Calculated properties

Calculations on sulvanite Cu3NbTe4 (space group P-43m) with r²SCAN yield a net moment of 0.00 μB per formula unit.

Calculations on Ni2LiNaO4 (space group P-1) with HSE06 (remark: another spin order may be lower) yield a magnetic moment per formula unit of 2.0 μB.

Calculations on Os2Ru3Ba6CsO18 (space group P-3m1) with PBEsol yield a net moment of 0.21 μB/formula unit.

Calculations on ScMg2Al (space group Pmmm) with r²SCAN yield a total magnetic moment of 0.00 μB per formula unit.

Calculations on Pt2FeMg (space group P4/mmm) with r2SCAN+SOC (remark: other calculations of this phase find no net moment) yield a net magnetic moment of 3.74 μB per formula unit.

With r²SCAN, we obtain for Be18Fe2MoV2 (space group Fd-3m) (remark: the magnetic order is undecided) a net magnetic moment of 7.34 μB/formula unit.

Calculations on theta-Fe3C with RPBE yield a net moment per formula unit of 5.8 μB.

With r²SCAN, we obtain for Y2Fe4AlSi3 (space group Amm2) a net moment of 9.67 μB per formula unit.

With r2SCAN+rVV10, we obtain for RuY2O7 (space group P-1) (remark: the magnetic order is undecided) a net magnetic moment of 0.00 μB/formula unit.

With r²SCAN, we obtain for Heusler Ga2RhLi a total spin moment per formula unit of 0.00 μB.

Calculations on Mn4SrP2 (space group Cmmm) with r²SCAN yield a net magnetic moment of 0.00 μB/formula unit.

With r2SCAN+U+rVV10, we obtain for VCs2I2Cl3 (space group Cmmm) a net magnetic moment of 0.00 μB per formula unit.

With r2SCAN+U, we obtain for TiMnSr2O5 (space group Ima2) a net moment of 0.00 μB/formula unit.

With PBE, we obtain for Pt6FeMn (space group P4/mmm) a total spin moment of 8.84 μB per formula unit.

With r²SCAN, we obtain for ZrVS4 (space group P-3m1) (remark: another spin order may be lower) a net moment of 1.02 μB/formula unit.

With r²SCAN, we obtain for Cu4KSb2 (space group R-3m) a total spin moment per formula unit of 0.00 μB.